Simulation summary

DFT-r2SCAN gives O4Si3 [Pbam] a cell volume V (14 atoms) of 139.6 Å³.
DFT-r2SCAN predicts that F2Ge [P212121] has a cell volume V (12 atoms) of 195.7 Å³ and a volume per atom of 16.31 Å³.
DFT-PBEsol predicts that Ag3Ta [P-6m2] has a cell volume V (4 atoms) of 67.56 Å³ and a volume per atom of 16.89 Å³.
RPBE gives BaMg4 [I4/mmm] a cell volume V of 332.5 Å³ and a number of formula units Z of 2.
DFT-r2SCAN predicts that Ga8RhZr2 [P4/mmm] has a cell volume V (Z = 1) of 186.1 Å³.
GFN1-xTB (tight binding) predicts that Al2As3In [I-4m2] (remark: doubtful: it relaxed to a cell whose proportions differ from the given one's by over 8%) has a cell volume V (Z = 2) of 275.4 Å³.
DFT-r2SCAN predicts that F6FrOs [R-3] has a cell volume V (hexagonal axes) of 449.3 Å³ and a number of formula units Z of 3.
DFT-PBEsol gives AuIn6NiPd4 [I4/mmm] a cell volume V (Z = 2) of 412.7 Å³.
r2SCAN+D4 predicts that ZrNCl [P4/nmm] has a cell volume V (6 atoms) of 103.2 Å³.
PET-MAD-S 1.6 (machine-learned potential) predicts that Hg6S3SeTe2 [Cm] has a cell volume V of 712.6 Å³ and a number of atoms in the cell of 24.
DFT-PBEsol predicts that CdSb2 [P-3m1] has a cell volume V of 81.23 Å³ and a number of formula units Z of 1.
DFT-PBE predicts that pyrite-type CdS2 [Pa-3] has a cell volume V (12 atoms) of 262.4 Å³.
DFT-r2SCAN predicts that B2NaO6Sb [R-3] has a cell volume V (hexagonal axes) of 320.4 Å³, a number of atoms in the cell of 30 and a volume per atom of 10.68 Å³.
DFT-HSE06 gives Cd2O8Zr3 [C2/m] a cell volume V (26 atoms) of 370.1 Å³.
DFT-r2SCAN gives C4FeSc3 [Immm] a cell volume V (Z = 2) of 179.4 Å³ and a volume per atom of 11.21 Å³.
DFT-r2SCAN predicts that Sc6In2N [Fm-3m] has a cell volume V (Z = 4) of 730.4 Å³.
DFT-PBEsol predicts that Ga3P2N [Cc] has a cell volume V (Z = 4) of 400.5 Å³ and a volume per atom of 16.69 Å³.
DFT-r2SCAN predicts that Ba2La3Sn4 [P21/c] has a cell volume V of 657.4 Å³ and a number of atoms in the cell of 18.
DFT-r2SCAN predicts that CTa3Ti [P4/nmm] has a cell volume V of 152.4 Å³ and a number of formula units Z of 2.
DFT-PBEsol gives CNTaZr [Pmm2] a cell volume V (8 atoms) of 90.82 Å³.
DFT-r2SCAN gives Na2O2Sr [P-3m1] a cell volume V (Z = 1) of 74.95 Å³.
rev-vdW-DF2 predicts that Ga2In2S3Te3 [Cm] has a cell volume V of 545.1 Å³ and a number of formula units Z of 2.
PBEsol+D3(BJ) predicts that NaCaCdP [F-43m] has a cell volume V of 338.1 Å³ and a number of atoms in the cell of 16.
DFT-r2SCAN predicts that α-Pt2Si has a cell volume V of 92.68 Å³ and a number of formula units Z of 2.